Q: What does r2SCAN give for B$_{2}$Al$_{4}$Sb$_{3}$As$_{3}$ in P3m1?
A: The unit-cell volume (12 atoms) is 269.8 Å³.

Task: estimate the N12 result for Ga$_{3}$NBi$_{2}$ in P4/mmm.
Answer: unit-cell volume (6 atoms) 119.4 Å³ and volume per atom 19.90 Å³

Q: What does r2SCAN give for the sodium copper magnesium fluoride Na$_{2}$CuMgF$_{6}$ in P2$_{1}$/c?
A: The unit-cell volume (20 atoms) is 225.8 Å³ and the volume per atom is 11.29 Å³.

Task: estimate the r2SCAN result for Mn$_{8}$Ni$_{6}$ZnGaSb$_{8}$ in F-43m.
Answer: volume of the unit cell 1748 Å³ and number of formula units Z 4

Q: What does HSE12 give for intermetallic NbMo$_{2}$W in Ama2?
A: The volume of the unit cell (Z = 4) is 259.9 Å³ and the volume per atom is 16.25 Å³.

Task: estimate the r2SCAN+U+rVV10 result for the cesium calcium chromium chloride CsCaCrCl$_{6}$ in P312.
Answer: volume of the unit cell 290.3 Å³ and number of atoms in the cell 9

Q: What does HSE06 give for Sr$_{5}$O$_{2}$(AsO$_{3}$)(AsO$_{4}$) in P2$_{1}$?
A: The cell volume is 551.0 Å³ and the number of atoms in the cell is 32.

Task: estimate the r2SCAN result for Sc$_{4}$AsP$_{2}$Se in P2/m.
Answer: volume of the conventional unit cell 156.6 Å³, number of atoms in the cell 8 and volume per atom 19.57 Å³